DFT results

trigonal MgCdZn4Te6 in No. 156 was studied in WC, where its average volume per atom equals 30.6 Å³ per atom.

orthorhombic Ba3SrGe2 in No. 72 was studied in r2SCAN + SOC (remark: The undoped crystal's own electrons and holes change the coefficient by 10 μV/K or more up to 10¹⁹ per cm³ at 300 K, up to 10¹⁹ at 600 K and up to 10²⁰ at 900 K, and the second set's often at heavier doping and lower temperature too. Those values, of which some even have their sign reversed, hang on the gap, and on giving electrons and holes the same relaxation time. r2SCAN usually makes a gap too narrow. HSE06 gives these bands a gap of 0.24 eV), where its intrinsic a-axis thermopower at 300 K equals -126 μV/K, its intrinsic a-axis thermopower at 600 K equals -54 μV/K, its intrinsic a-axis thermopower at 900 K equals -14 μV/K, its intrinsic Seebeck coefficient along the b axis at 300 K equals 62 μV/K, its intrinsic Seebeck coefficient along the b axis at 600 K equals 89 μV/K and its intrinsic Seebeck coefficient along the b axis at 900 K equals 50 μV/K.

Within r2SCAN, tetragonal Ti5NbRh2 in No. 139 is found to have a second-order elastic constant C11 of 263 GPa, a second-order elastic constant C12 of 106 GPa, a second-order elastic constant C13 of 114 GPa, a second-order elastic constant C33 of 254 GPa, a second-order elastic constant C44 of 57.1 GPa and a second-order elastic constant C66 of 48.8 GPa.

Within r2SCAN + SOC, triclinic Lu3AgO6 in No. 2 is found to have a r²SCAN bandgap including SOC of 0.92 eV.

Within r2SCAN+rVV10, Ta3Te2S4 in P3m1 is found to have an average volume per atom of 22.3 Å³ per atom.

Hole transport in cubic GaAl3P4 in No. 215 was studied in HSE06 + SOC, where its maximum S²σ/τ at 300 K equals 20 ×10¹⁰ W/(m K² s), its maximum S²σ/τ at 600 K equals 54 ×10¹⁰ W/(m K² s) and its maximum S²σ/τ at 900 K equals 96 ×10¹⁰ W/(m K² s).

Within r2SCAN+rVV10, Li3PuCl8 in R-3m is found to have an average volume per atom of 23.2 Å³ per atom.

Within HSE06, the (Zn_Ga–Vac_N) defect complex in GaN (gallium(III) nitride) is found to have an Eb for p-type limit, EF = Ev (> 0 is attractive) of 1.73 eV, an Eb for EF = Ev + Eg/2 (> 0 is attractive) of 1.12 eV, an Eb for n-type limit, EF = Ec (> 0 is attractive) of 1.01 eV and an Eb for neutral defects (> 0 is attractive) of 3.87 eV.

Within r2SCAN, CuAu-ordered copper indium sulfide is found to have an avg. Bader charge (Cu) of 0.53 e, an avg. Bader charge (In) of 1.31 e and an avg. Bader charge (S) of -0.92 e.

Pm-3m ScPt(110) on Pmc21 AlInN2(100) [wurtzite (11-20)] was studied in r2SCAN+rVV10, where its shortest distance across the interface equals 1.99 Å and its interfacial dipole shift equals -0.285 eV.

Within r2SCAN-L, half-Heusler HfIrBi is found to have an average volume per atom of 22.3 Å³ per atom.

a MgI2/HfS2 van der Waals heterostructure was studied in r2SCAN+rVV10 with HSE06 band edges, where its CBO (MgI2 − HfS2) equals 2.36 eV.